Calculated properties

monoclinic Yb$_{2}$SiS$_{4}$ (P2$_{1}$/m, no. 11); r2SCAN; dE_g/dP -56.1 meV/GPa; calculated dE_g/d ln V 2.49 eV; calculated hydrostatic deformation potential of the lowest direct gap (dE/d ln V) 2.26 eV; K 44.4 GPa
orthorhombic Ni$_{5}$Zn (Pmmn, no. 59); r2SCAN; μ_0M_s 0.46 T; DOS spin polarization at E$_{F}$ -68 %
monoclinic In$_{23}$MoSe$_{30}$S$_{6}$ (Cm, no. 8); r2SCAN+rVV10; K$_{0}$ 34 GPa
triclinic AlIn$_{2}$AuO$_{6}$ (P$\bar{1}$, no. 2); r2SCAN; total (electronic + ionic) dielectric constant 22
triclinic FeGa$_{2}$SnO$_{6}$ (P1, no. 1); r2SCAN+U; bulk modulus divided by modulus of rigidity 2.68; speed of sound (longitudinal) 6.70 km/s; shear wave velocity 3.35 km/s; Debye-averaged speed of sound 3.75 km/s; Debye temperature 509 K; glass limit of κ$_{lat}$ 1.5 W m⁻¹ K⁻¹
orthorhombic Ba$_{2}$Bi$_{2}$O$_{5}$ (Ima2, no. 46), cell parameters taken from Ba$_{2}$In$_{2}$O$_{5}$; PBEsol (remark: without LO-TO splitting); top zone-centre optical mode 635 cm^-1
orthorhombic CsAgZnS$_{2}$ (Cmme, no. 67); r2SCAN+rVV10; electron effective mass 0.49 mₑ
triclinic Ge$_{8}$Se$_{7}$S (P$\bar{1}$, no. 2), F dopant on a Se site ($\mathrm{F_{Se}}$), Wyckoff 2i, at 0.03 0.52 0.15 in direct coordinates; r2SCAN+rVV10 with HSE06 band edges; ZPL (e⁻ capture at q = 0) 0.78 eV; Franck–Condon shift for electron capture at charge 0 0.17 eV; mean phonon energy of the q → q − 1 electron-capture transition with q = 0 23 meV; lower limit on the Huang–Rhys factor for electron capture by a center of charge 0 7.5; classical energy barrier to non-radiative electron capture by the defect in charge state 0 0.52 eV; emission peak energy for radiative electron capture in charge state 0 0.60 eV
tetragonal K$_{2}$Li$_{10}$Ca$_{7}$B$_{48}$F$_{12}$ (P4/mmm, no. 123), non-spin-polarized; r2SCAN+rVV10; cell volume per atom 10 Å³ per atom
triclinic C$_{15}$H$_{10}$ClN$_{3}$O$_{5}$ (P$\bar{1}$, no. 2); r2SCAN+rVV10; cell volume per atom 10 Å³ per atom
P63/mmc RhTe(10-11) on Pc Ag2ZnSiS4(010); r2SCAN+rVV10; smallest cross-interface atomic separation 2.33 angstrom; interface dipole barrier -0.615 eV
Ba2PdHg3Ga4 (P-4m2); HSE06 (remark: without LO-TO splitting); top zone-centre optical mode 182 cm^-1
Cs3LiF4 (C2/m); r2SCAN; electron effective mass 0.49 mₑ
orthorhombic IrInSn$_{2}$ (Cmcm, no. 63); r2SCAN (remark: metallic, and in good metals electrons carry most of the heat); bulk modulus divided by modulus of rigidity 2.49; speed of sound (longitudinal) 3.92 km/s; shear wave velocity 2.00 km/s; Debye-averaged speed of sound 2.25 km/s; Debye temperature 240 K; glass limit of κ$_{lat}$ 0.57 W m⁻¹ K⁻¹
monoclinic EuSnF$_{7}$ (P2$_{1}$/c, no. 14); r2SCAN; average QTAIM atomic volume of Eu 14.3 Å3; average QTAIM atomic volume of Sn 9.2 Å3; average QTAIM atomic volume of F 15.4 Å3
tetragonal In$_{5}$GaF$_{8}$ (I$\bar{4}$, no. 82), electron carriers; r2SCAN with spin–orbit coupling; Seebeck coefficient at 300 K and a carrier concentration of 1e+18 cm⁻³ -545 μV/K; Seebeck coefficient at 300 K and a carrier concentration of 1e+19 cm⁻³ -349 μV/K; Seebeck coefficient at 300 K and a carrier concentration of 1e+20 cm⁻³ -165 μV/K; Seebeck coefficient at 300 K and a carrier concentration of 1e+21 cm⁻³ -47 μV/K
orthorhombic Fe$_{2}$Al (Immm, no. 71); r2SCAN; net spin moment 1.7 μB per atom
CuLaS3Sn (Ama2), in the unit cell of YCuSnS3; HSE06 (remark: doubtful: a control may not isolate what it is meant to, or may not be quite as described); calculated bandgap energy 1.7 eV
rhombohedral InTe (R3m, no. 160), p-type carriers; HSE06 with spin–orbit coupling; Seebeck coefficient at 900 K and a carrier concentration of 1e+18 cm⁻³ 478 μV/K; Seebeck coefficient at 900 K and a carrier concentration of 1e+19 cm⁻³ 310 μV/K; Seebeck coefficient at 900 K and a carrier concentration of 1e+20 cm⁻³ 140 μV/K
tetragonal Ca$_{2}$Rh$_{5}$InAs$_{2}$ (P4/mbm, no. 127); r2SCAN; electronic DOS at the Fermi energy 0.29 per eV per atom
cubic Fr$_{2}$NaMoCl$_{6}$ (Fm$\bar{3}$m, no. 225); r2SCAN+U+rVV10; E$_{f}$ -1.9 eV atom⁻¹
monoclinic MnAlBr$_{6}$ (C2/m, no. 12); r2SCAN+U+rVV10; cell volume per atom 28 Å³ per atom
cubic W$_{2}$MoRu (Fm$\bar{3}$m, no. 225); PET-OMAD-S (machine-learned potential); Voigt–Reuss–Hill shear modulus 77.71 GPa; Hill-averaged Young's modulus 214.3 GPa; C$_{11}$ 353.5 GPa; C$_{12}$ 264.6 GPa; C$_{44}$ 113.0 GPa; ν$_{VRH}$ 0.379
orthorhombic K$_{3}$NbSe$_{4}$ (Pnma, no. 62), Mn dopant on a Nb site ($\mathrm{Mn_{Nb}}$); r2SCAN+rVV10 with HSE06 band edges (remark: further charges may be stable); charge-state transition level (1−/0) referenced to the VBM 1.54 eV; charge-state transition level (1−/0) under the CBM 1.12 eV; charge-state transition level (2−/1−) referenced to the VBM 2.19 eV; charge-state transition level (2−/1−) under the CBM 0.46 eV
Ba3Pd2In3 (Cmcm); r2SCAN; absorption cross section per particle volume (C$_{abs}$/V) for a small sphere immersed in water, 400 to 700 nm 27 μm²/μm³; absorption cross section per particle volume (C$_{abs}$/V) for a small sphere immersed in water, 700 to 1350 nm 7.3 μm²/μm³
tetragonal SrIn$_{5}$Al (P4/mmm, no. 123); r2SCAN; colour parameter L* 89; a* 1; b* value 4; C*$_{ab}$ 4
tetragonal Sr$_{2}$CoCuN (P4/mmm, no. 123); r2SCAN; maximum sphere-projected spin moment 1.25 μB
Nb4MnC2 (Cmcm, #63); r2SCAN; cell volume per atom 14 Å³ per atom
Hg in Pt at 500 K; r2SCAN; solute segregation energy at the strongest trapping site -0.680 eV; volume misfit of the solute atom 4.074 Å3
cubic Hf$_{2}$Zr$_{6}$ON (Fm$\bar{3}$m, no. 225), ε_[110] = -0.5%, uniaxial; SevenNet-0 (machine-learned potential); strain energy 0.166 meV per atom; axial stress under uniaxial loading (tensile positive) -0.571 GPa
rhombohedral ZnAlSbTe (R3m, no. 160); HSE06+D3; E$_{f}$ -0.3 eV atom⁻¹
orthorhombic CoPTe (010) (Pca2$_{1}$, no. 29), 17.4 Å thick film; TM; surface electron affinity χ 4.5 eV